First-principles data

hafnium titanium nitride (Hf<sub>2</sub>TiN) in #71 was studied in the Boltzmann equation for a metal (on r2SCAN's electron-phonon coupling, with PBEsol's spin-orbit correction), where its mean free path of electrons at 300 K equals 6.2 nm, its phonon-limited resistivity at 300 K equals 29.11 μΩ cm, its resistivity at 300 K of a square wire 8 nm wide in r2SCAN, with any correction for spin-orbit coupling equals 25.0 μΩ cm, its Drude lifetime of the electrons at 300 K in r2SCAN, with any correction for spin-orbit coupling equals 12.9 fs, its ratio of the highest to the lowest resistivity by direction in r2SCAN, with any correction for spin-orbit coupling equals 2.65 and its phonon-limited resistivity at 300 K along the best direction in r2SCAN, with any correction for spin-orbit coupling equals 17.56 μΩ cm. As1 La3 S2 in #71 was studied in phonons alone in PBEsol, at 300 K, where its mean free path of electrons at 300 K equals 9.6 nm.